First-principles data

## Ca2BiF in P21/c, (100) surface, 8.8 Å film
HSE06 results
surface energy per unit area: 0.47 J/m2

## palladium copper arsenide Pd₇CuAs₂ in I4/mmm, tetragonal, (100) face, 7.9 Å thick
HSE06 results
remark: doubtful: it includes the strain energy of another functional's geometry
surface energy per unit area: 1.09 J/m2

## gadolinium gallium arsenide GdGa₁₅As₁₆ in I-43m, cubic, (110) face
r2SCAN results
surface energy per unit area: 0.68 J/m2

## strontium nickel oxide Sr₄Ni₃O₉ in P321, trigonal, (11-20) face
r2SCAN results
surface energy per unit area: 0.95 J/m2

## C49 TiSi₂, (110) face, 13.6 Å thick
r2SCAN results
surface energy per unit area: 1.96 J/m2

## NiSn4 in P4/nbm, (100) surface, 12.5 Å film
r2SCAN results
remark: doubtful
surface energy per unit area: 0.70 J/m2

## MgZr₃Zn₄ intermetallic in I4/mmm, tetragonal, (001) face
r2SCAN results
surface energy per unit area: 1.59 J/m2

## thoreaulite (SnTa₂O₆), (100) face
r²SCAN+rVV10 results
surface energy per unit area: 0.68 J/m2

## Ba₃Pt₂ intermetallic in R-3, rhombohedral, (02-21) face
r²SCAN+rVV10 results
surface energy per unit area: 0.62 J/m2

## actinium germanide AcGe₃ in I4/mmm, tetragonal, (100) face
r2SCAN results
surface energy per unit area: 0.59 J/m2

## wurtzite-derived Mg₂PN₃, (010) face
r2SCAN results
surface energy per unit area: 1.64 J/m2

## PtNi5 in P4/mmm, (110) surface, 10.9 Å film
r2SCAN results
surface energy per unit area: 2.23 J/m2

## SrCoAsO₆ in P312, trigonal, (11-20) face, 9.7 Å thick
r2SCAN results
surface energy per unit area: 0.75 J/m2

## Y6N5 in C2/m, (021) surface
r2SCAN results
surface energy per unit area: 1.51 J/m2

## Sr2YAg5S6 in C2/m, (31-1) surface
r2SCAN results
surface energy per unit area: 0.47 J/m2

## GdCo intermetallic in P6₃/mmc, hexagonal, (11-20) face
r2SCAN results
surface energy per unit area: 1.38 J/m2